DFT results

Calculations on Sc4BiSe3 (P2/c) with r2SCAN+SOC (remark: doubtful: it includes the strain energy of another functional's geometry) yield an E − E(I4/mmm ordering) of -22.95 meV atom⁻¹.

With r2SCAN meta-GGA, we obtain for Au5ZnSn (P4/mmm) an unscreened intraband plasma energy of 7.05 eV, a smallest eigenvalue of the unscreened plasma frequency tensor of 6.87 eV, a −ε′/ε″ (633 nm) of 1.4, an opaque-surface solar absorptance α_sol of 22 %, a T_vis of a 10 nm film of 28 % and a hyperbolic bandwidth of 0.00 eV.

Calculations on amorphous germanium-arsenic-selenium-sulfur (19 at.% Ge, 17 at.% As, 31 at.% Se and 33 at.% S) with r2SCAN+rVV10 (remark: a learned potential made the glass) yield an average Z*(As) of 1.63 e, an average Z*(Ge) of 2.52 e, an average Z*(S) of -1.33 e and an average Z*(Se) of -1.00 e.

Calculations on Cu4O(PO4)2 (P-1) with r2SCAN+U yield a Curie–Weiss temperature of -27 K.

With HSE06 hybrid DFT, we obtain for sulfur on the boron site (S_B) in Cu2B2SeS3 (C2) a trap level Et − Ev (1+/0) of 0.24 eV, a trap depth Ec − Et (1+/0) of 2.33 eV, a trap level Et − Ev (0/1-) of 1.05 eV, a trap depth Ec − Et (0/1-) of 1.52 eV, a trap level Et − Ev (1-/2-) of 1.55 eV and a trap depth Ec − Et (1-/2-) of 1.02 eV.

Calculations on BaIn5 (Cmmm) with r2SCAN meta-GGA yield a product of resistivity and electron mean free path along the least favourable axis of 25.1 ×10⁻¹⁶ Ω m².

Calculations on Rb4ZnBi2 (R-3m) with r2SCAN+rVV10 shifted to the HSE06 gap yield a RI at 589 nm (polarization ⊥ c) of 2.61 and a refractive index for 589 nm light polarised parallel to the c-axis of 4.18.

With r2SCAN meta-GGA, we obtain for Zr4Ti3Co2 (C2/m) a Zr 4d electron count per atom (filled states) of 3.2, a centroid of the occupied Zr 4d PDOS (EF = 0) of -1.53 eV, a Ti 3d electron count per atom (filled states) of 2.9, a centroid of the occupied Ti 3d PDOS (EF = 0) of -1.62 eV, a Co 3d electron count per atom (filled states) of 7.9 and a centroid of the occupied Co 3d PDOS (EF = 0) of -2.25 eV.

Calculations on Bi2PtO4 (P4/ncc) with r2SCAN meta-GGA yield a Bi-6s N(EF) per eV per Bi atom of 0.008, a Bi-6p N(EF) per eV per Bi atom of 0.097, a Pt-5d N(EF) per eV per Pt atom of 0.60 and an O-2p N(EF) per eV per O atom of 0.033.

Calculations on Ge2Bi5 (P1) with r2SCAN+rVV10 yield an average volume per atom of 33.1 Å^3/atom.

Calculations on V13Fe2 (P-1) with r2SCAN meta-GGA yield a nearest-neighbour V–Fe distance of 2.50 angstrom and a shortest V–V distance of 2.52 angstrom.

Calculations on SrCu2Sn2 (C2/m) (+1% uniaxial strain along [001]) with r2SCAN meta-GGA yield a d_max from Sr to its first coordination shell of 3.858 angstrom and a mean lateral strain ε_lat of -0.291 %.

With r2SCAN meta-GGA, we obtain for CsOsRhP2 (I-4m2) a formation energy from the elements of -0.74 eV per atom.

With r2SCAN meta-GGA, we obtain for Zr4SnN2S (P-6m2) a K0 of 160 GPa.

Calculations on CaMg4Au2 (P42/mnm) with r2SCAN meta-GGA yield a D(EF) of 0.38 per eV per atom.

Calculations on layered hexagonal MgMoN2 with HSE06 hybrid DFT yield a calculated minimum vertical band gap of 2.389 eV.

Calculations on Ba8Y4CuW3O24 (I4/mmm) with r2SCAN+U yield an average volume per atom of 15.0 Å^3/atom.

With r2SCAN meta-GGA, we obtain for NbPt5Al (P4/mmm) a product of resistivity and electron mean free path along the least favourable axis of 65.8 ×10⁻¹⁶ Ω m².

With r2SCAN meta-GGA, we obtain for MoRu7 (P-6m2) (at 600 K) (remark: metallic, and in good metals electrons carry most of the heat; by r2SCAN, their part is 56 W/(m K) at 300 K; the lattice part leaves out scattering by electrons, so may be too high) a lattice thermal conductivity (kL) of 14 W/(m K), a κ_lat without phonon-isotope scattering of 17 W/(m K), a κph with boundary scattering for 100 nm grains of 11 W/(m K), a phononic thermal diffusivity of 4.8 mm²/s, a constant-volume volumetric heat capacity ρc_v of 2.96 MJ/(m³ K) and a heat-capacity-weighted anharmonic linewidth-to-frequency ratio in percent of 0.51.

With r2SCAN meta-GGA, we obtain for Ti4NiGaN2 (P-6m2) a K0 of 182 GPa.

Calculations on CsRbK2Ca4Sb4 (I4mm) with TASK yield a calculated minimum vertical band gap of 2.985 eV.

Calculations on SrLa2ZrO6 (R3) with r2SCAN meta-GGA yield an average on-site force constant of Sr of 147 N/m, an average on-site force constant of La of 188 N/m, an average on-site force constant of Zr of 340 N/m and an average on-site force constant of O of 139 N/m.

Calculations on FrCoAlF6 (Imma) with HSE06 hybrid DFT yield a max abs(m) in Co atomic spheres of 2.65 μB.

Calculations on C11H21O2P (P-1) with r2SCAN+rVV10 shifted to the HSE06 gap yield a direct absorption edge (α = 1 μm⁻¹) of 5.34 eV, a calculated E_onset − Eg of 0.02 eV, a direct absorption edge (α = 10 μm⁻¹) of 5.35 eV, a direct-transition absorption coefficient α(589 nm) of 0.00 per μm and a theoretical maximum power conversion efficiency of a 0.5 μm thick solar cell from direct absorption of 0.0 %.